Simulation summary

Within hybrid DFT (HSE06), an oxygen dopant on a nitrogen site adjacent to an oxygen dopant on a nitrogen site in c-boron nitride is found to have a metastable double donor level (2+/+) above Ev of 4.76 eV, a metastable double donor level (2+/+) below Ec of 1.04 eV, a metastable donor level (+/0) above Ev of 3.27 eV and a metastable donor ionization energy (+/0) of 2.53 eV.

Within DFT (r2SCAN), an arsenic–aluminum divacancy in zincblende aluminum arsenide is found to have a metastable acceptor ionization energy (0/-) of 0.99 eV and a metastable double acceptor level (-/2-) above Ev of 0.88 eV.

Within DFT (r2SCAN), hydrogen in an interstitial position adjacent to a magnesium dopant on a hafnium site in ordered Hf0.5Zr0.5O2 in Pc (alloy with ordered site occupancy) (remark: the host may rearrange around Mg_Hf–H_i(+1)) is found to have a metastable donor level (+/0) above Ev of 0.25 eV.

Within DFT (r2SCAN), a silicon dopant on a hafnium site adjacent to a lanthanum dopant on a hafnium site in ferroelectric orthorhombic hafnia (remark: some electrons of La_Hf–Si_Hf(-3) may be the host's own) is found to have a metastable triple acceptor level (2-/3-) above Ev of 4.46 eV.

An oxygen-site vacancy adjacent to a carbon dopant on an oxygen site in monoclinic gallium(III) oxide was studied in DFT (r2SCAN), where its metastable triple donor level (3+/2+) above Ev equals 0.36 eV, its metastable double donor level (2+/+) above Ev equals 1.92 eV, its metastable donor level (+/0) above Ev equals 1.82 eV, its metastable acceptor ionization energy (0/-) equals 2.85 eV and its metastable double acceptor level (-/2-) above Ev equals 2.75 eV.

Within hybrid DFT (HSE06), La on Zr's site next to N on O's site in monoclinic ZrO2 in P21/c is found to have a metastable double acceptor level (-/2-) above Ev of 2.05 eV and a metastable double acceptor level (-/2-) below Ec of 3.16 eV.

An oxygen dopant on a nitrogen site in beta-silicon nitride was studied in PBE0 (remark: the host may rearrange around O_N(-1)), where its metastable acceptor ionization energy (0/-) equals 4.14 eV.

A tin dopant on an aluminum site in wurtzite aluminum nitride in P63mc was studied in PBE0, where its metastable donor level (+/0) above Ev equals 5.09 eV and its metastable acceptor ionization energy (0/-) equals 4.72 eV.

A silicon-site vacancy adjacent to an arsenic dopant on a silicon site in quartz (silicon dioxide) in P3221 was studied in DFT (r2SCAN) (remark: As_Si–v_Si(-1) has rearranged away from the named sites; the host may rearrange around As_Si–v_Si(-1)), where its metastable double acceptor level (-/2-) above Ev equals 4.09 eV.

Fluorine in an interstitial position adjacent to a nitrogen dopant on a carbon site in 4H-silicon carbide was studied in hybrid DFT (HSE06), where its metastable double donor level (2+/+) above Ev equals 1.34 eV and its metastable double donor level (2+/+) below Ec equals 1.80 eV.

Within DFT (r2SCAN), Zn on In's site next to Zn on In's site in bixbyite In2O3 in Ia-3 is found to have a metastable acceptor ionization energy (0/-) of 0.81 eV and a metastable double acceptor level (-/2-) above Ev of 1.02 eV.